Calculated properties

| formula | space group | case | functional | C44 [GPa] | largest on-site spin moment [μB] |
|---|---|---|---|---|---|
| HfVS2Se2 | No. 164 | in the HfTaS2Se2 lattice | r2SCAN+rVV10 | -24.93 | 1.377 |